Formula & Space group & Functional & Result \\
\hline
RbSCN & Pmc2$_1$, orthorhombic & PBEsol & unit cell volume 184.6 Å³; number of atoms in the cell 8 \\
Cs$_2$AcF$_5$ & Cmcm, orthorhombic & PBE0 & unit cell volume (Z = 4) 718.7 Å³ \\
MnOsSi$_4$ & P4/mmm, tetragonal & PBEsol & unit cell volume 81.88 Å³; number of atoms in the cell 6 \\
Cs2Cu2TiGeO6 & P2/c & r2SCAN+rVV10 & unit cell volume 430.8 Å³; number of formula units Z 2; volume per atom 17.95 Å³ \\
Tl(H2S)(SH) & P-1 & r2SCAN+rVV10 & unit cell volume (Z = 2) 218.0 Å³ \\
MgCd$_2$HgS$_2$Se$_2$ & Pm, monoclinic & r²SCAN & unit cell volume 212.2 Å³; number of formula units Z 1; volume per atom 26.53 Å³ \\
LaCu$_4$Ag$_2$ & I4/mmm, tetragonal & vdW-DF-C09 & unit cell volume (Z = 2) 223.2 Å³ \\
La$_5$YAu$_4$In$_2$ & I4mm, tetragonal & r²SCAN & unit cell volume 660.5 Å³; number of atoms in the cell 24 \\